r²SCAN+U+rVV10 run on Ti3SeCl7 (P3, No. 143) finished: Bader volume averaged over Ti sites = 9.7 Å^3, Bader volume averaged over Se sites = 31.2 Å^3, Bader volume averaged over Cl sites = 28.5 Å^3
r2SCAN run on Co2Sr2Ge2N (C2/m, No. 12) finished: Bader volume averaged over Sr sites = 18.4 Å^3, Bader volume averaged over Co sites = 14.6 Å^3, Bader volume averaged over Ge sites = 25.7 Å^3, Bader volume averaged over N sites = 14.2 Å^3
r²SCAN+rVV10 run on SnPb3Se4 (P4/mmm, No. 123) finished: Bader volume averaged over Pb sites = 25.4 Å^3, Bader volume averaged over Sn sites = 24.5 Å^3, Bader volume averaged over Se sites = 31.7 Å^3
r2SCAN run on PtRhNb14 (Cmmm, No. 65) finished: Bader volume averaged over Nb sites = 16.9 Å^3, Bader volume averaged over Rh sites = 20.0 Å^3, Bader volume averaged over Pt sites = 22.4 Å^3